Calculated properties

formula, space group, case, theory, remark, result, experiment
Fr2SnBi2, Ibam, -, r2SCAN+rVV10, -, energy of formation -0.40 eV per atom, -
cubic Mg2BaF6, Fm-3m, -, HSE06, -, "electronic permittivity 2.05; lowest optical vibration at Γ 90 cm⁻¹; highest vibration at Γ, with the longitudinal shift 559 cm⁻¹", -
PdPb2, Fm-3m, "wavelength: 633, thickness: 10", PBE, -, least plasma energy over polarisations 6.99 eV; reflectance at 633 nm 86 %; plasmonic quality −ε1/ε2 at 633 nm 2.75; lightness L* 90; redness a* -1; yellowness b* 23, -
(100)-oriented tetragonal ZrBaO3 surface, I4/mcm, film 11.9 angstroms in thickness, PBE0@PBE, -, surface ionization energy 7.44 eV, -
monoclinic NbLa2LiO6, P21/c, -, r2SCAN, -, density 6.10 g/cm³; energy above competing phases 5 meV/atom; cohesive energy 6.61 eV/atom, -
monoclinic ordered MoS1.5Se0.5, C2/m, "two-dimensional structure, N = 2 layers", r2SCAN+D3(BJ), -, cleavage energy 0.46 J/m², -
wurtzite BP, -, under biaxial strain of +0.8% in the (11-20) plane, PBE, -, calculated band gap 0.99 eV, "unstrained BP (adamantine, F-43m): band gap = 2.0 eV (300 K)"
tetragonal ordered Cd0.5Hg0.5Se, P-4m2, -, PBEsol, -, transverse speed of sound in a polycrystal 1.451 km/s; elastic Debye temperature 159.3 K, -
K4ZnAsP, R3m, "Li substituting for Zn, 1 in 4", r2SCAN+rVV10, doubtful, net spin moment of the cell 1 μB, -
hexagonal GaV3Ta2, P63/mmc, pair: Ga V, "a learned potential, in random cells that it relaxed and DFT didn't", -, "ordering energy by a learned potential, in cells that it relaxed and DFT didn't 17 meV per atom", -
triclinic TlCsSb2O4, P-1, -, r2SCAN+rVV10, -, volume 21.8 Å³ per atom, -
Mg2Ti3CN4, R-3m, -, r2SCAN, -, volume 9.9 Å³ per atom, -
hexagonal Au2BaH, P-6m2, -, r2SCAN, -, volume 22.2 Å³ per atom, -
tetragonal BiAg3O3, I41, -, r2SCAN, -, energy of formation -0.56 eV per atom, -
tetragonal IrLu2H2, I4/mmm, -, PBEsol, -, resistivity at 300 K 8.9 μΩ cm, -
trigonal AgTa2, P-3m1, using the Mo2Ag cell parameters, PET-OMat-S (machine-learned potential), -, lowest optical phonon at the zone centre (negative if imaginary) 12.19 cm⁻¹, -
cubic Zn4B6O13, I-43m, -, r2SCAN, -, "hole mass in the heaviest direction 4.61 mₑ; holes' distance to the next band at their edge 0.30 eV; electrons' least distance to the next band, among the states near their edge 3.74 eV; holes' least distance to the next band, among the states near their edge 0.00 eV; distance from the electrons' edge to the other spin's 0.00 eV; distance from the holes' edge to the other spin's 0.00 eV", -
hexagonal AlTi, P-6m2, 3/3 superlattice, PBEsol, -, "density of states within about 0.4 eV of the Fermi level 0.907 states/eV per atom; Drude plasma energy (mean over directions) 4.320 eV; Drude plasma energy (in the basal plane) 4.646 eV; Drude plasma energy (along c) 3.580 eV; resistivity times mean free path, ρλ (mean over directions) 9.841 10⁻¹⁶ Ω m²; resistivity times mean free path, ρλ (in the basal plane) 8.896 10⁻¹⁶ Ω m²", -
rhombohedral Zr3In2Sc2N4, R-3m, -, r2SCAN, -, density 6.59 g/cm³; energy above competing phases 85 meV/atom; cohesive energy 6.02 eV/atom; states at Fermi level 0.39 per eV per atom, -
monoclinic Sn2TiSe6, C2/m, "two-dimensional structure, thickness 1 layer", PBE+D3(BJ), -, density of states within about 0.2 eV of the Fermi level 0.238 states/eV per atom, -
trigonal Pb3Sb2Se5Br2, P-3m1, -, "derived from a calculation of effective masses (r2SCAN on HSE06+D3's structure, without spin-orbit coupling)", -, mean hole mass within the layers in r2SCAN 0.53 mₑ, -
monoclinic BiYNa2S4, C2, -, HSE06 with spin-orbit coupling, -, calculated band gap 0.56 eV, -
monoclinic (H3O)Cs3(SO4)2·H2O, Cm, -, r2SCAN, -, density 3.04 g/cm³; energy above competing phases 29 meV/atom; cohesive energy 3.99 eV/atom, -
tetragonal PbRa4Te5, I4/mmm, -, HSE06, -, calculated least direct gap 1.97 eV, -